Simulation summary

GaS (space group R-3m), sheet, 1 layer by PBE+D3(BJ) → cleavage energy 0.29 J/m2
Sn3S2Se4 (space group Cm, no. 8), 2D form, 1-layer by PET-OMat-S+D3(BJ) (machine-learned potential) → cleavage energy 0.34 J/m2
As2Se3 (space group C2/m, no. 12), 2D form, 2L by SevenNet-l3i5+D3(BJ) (machine-learned potential) → cleavage energy 0.44 J/m2
2H-SnS2, 2D form, 3L by PBE+D3(BJ) → cleavage energy 0.33 J/m2
24H-CdI2, 2D form, 2L by r2SCAN+D3(BJ) → cleavage energy 0.19 J/m2
TaSnS4 (space group P2/m, no. 10), 2D form, 1-layer by rev-vdW-DF2 → cleavage energy 0.38 J/m2
In2GaTe4 (space group P3m1), sheet, 1 layer by PBE+D3(BJ) → cleavage energy 0.36 J/m2
VNbAs2Br2 (space group Cm, no. 8), 2D form, 2L by PBE+D3(BJ) → cleavage energy 0.58 J/m2
GaAlTe2 (space group P3m1), sheet, 1 layer by PET-MAD-S 1.6+D3(BJ) (machine-learned potential) → cleavage energy 0.25 J/m2
BiSbS3 (space group C2/m, no. 12), 2D form, 1-layer by LDA → cleavage energy 0.39 J/m2
BN (space group P-6m2), sheet, 4 layers by rev-vdW-DF2 → cleavage energy 0.39 J/m2
Sn5ZnO6 (space group Pm), sheet, 2 layers by r2SCAN+D3(BJ) → cleavage energy 0.45 J/m2
SnO (space group Pmn21, no. 31), 2D form, 4L by PBE+D3(BJ) → cleavage energy 0.41 J/m2
BiSbTe3 (space group R3m, no. 160), 2D form, 2L by PBE+D3(BJ) → cleavage energy 0.47 J/m2
SnPtS2Se2 (space group Pm, no. 6), 2D form, 2L by r2SCAN+rVV10 → cleavage energy 0.34 J/m2
Td-TaIrTe4, 2D form, 1-layer by PBE+D3(BJ) → cleavage energy 0.60 J/m2
ε-GaSe, 2D form, 4L by PBE+D3(BJ) → cleavage energy 0.30 J/m2
W2SSe3 (space group C2/m, no. 12), 2D form, 1-layer by PET-OMat-S+D3(BJ) (machine-learned potential) → cleavage energy 0.55 J/m2
WSSe (space group P-3m1, no. 164), 2D form, 4L by PET-OMat-S+D3(BJ) (machine-learned potential) → cleavage energy 0.55 J/m2
Hf4Se4Te3S (space group P3m1, no. 156), 2D form, 2L by PBE+D3(BJ) → cleavage energy 0.44 J/m2
In3GaSe3S (space group Pm, no. 6), 2D form, 2L by r2SCAN+rVV10 → cleavage energy 0.25 J/m2
V2PAsS6 (space group Cm), sheet, 1 layer by PBE+D3(BJ) → cleavage energy 0.39 J/m2
In3Te4 (space group R-3m, no. 166), 2D form, 2L by PBE+D3(BJ) → cleavage energy 0.47 J/m2
Ga2TeSe (space group R3m, no. 160), 2D form, 1-layer by r2SCAN+D3(BJ) → cleavage energy 0.26 J/m2